formula  space group  functional  result
RhCd2  P4/mmm, No. 123  AM05  volume of the unit cell (3 atoms) 61.00 Å³; volume per atom 20.33 Å³
CaGaAlSe4  P4/nbm, No. 125  r²SCAN+rVV10  volume of the unit cell 346.5 Å³; number of atoms in the cell 14
Mg2Ge3  C2/m, No. 12  DFT-PBEsol  volume of the unit cell 189.6 Å³; number of atoms in the cell 10
TmAu3  Pmmn, No. 59  r²SCAN+D3  volume of the unit cell (Z = 2) 150.3 Å³
Ca2F3Br  R3m, No. 160  PET-MAD-S 1.6 (machine-learned potential)  volume of the unit cell (hexagonal axes) 319.9 Å³; number of atoms in the cell 18
HfTiN2  P-6m2  PET-OMAD-S (machine-learned potential)  volume of the unit cell 41.36 Å³; number of formula units Z 1
BaCaNb2B8  Immm  PET-OMat-S (machine-learned potential)  volume of the unit cell (24 atoms) 274.3 Å³; volume per atom 11.43 Å³
TiCuAl4  I4/mmm  EAM (force field)  volume of the unit cell 240.1 Å³; number of formula units Z 2
WMo  Fd-3m  GAM  volume of the unit cell 253.2 Å³; number of formula units Z 8
YPdSn  P-62m, No. 189  vdW-DF-cx  volume of the unit cell 192.6 Å³; number of formula units Z 3
KGeH3  Pnma, No. 62  DFT-r2SCAN  volume of the unit cell (20 atoms) 331.0 Å³
KCO2(NO3)  Amm2, No. 38  DFT-PBEsol  volume of the unit cell (16 atoms) 289.8 Å³; volume per atom 18.11 Å³
Ca4Ag3Ge  R-3m  DFT-PBEsol  volume of the unit cell (hexagonal axes) 569.5 Å³; number of atoms in the cell 24
Tl2LiMnH6  P-3m1  r²SCAN+rVV10  volume of the unit cell 123.7 Å³; number of formula units Z 1
V3Nb7  C2/m  DFT-r2SCAN  volume of the unit cell (20 atoms) 333.5 Å³; volume per atom 16.68 Å³
Cu2GeSTe2  Imm2, No. 44  PET-OMat-S (machine-learned potential)  volume of the unit cell (12 atoms) 292.4 Å³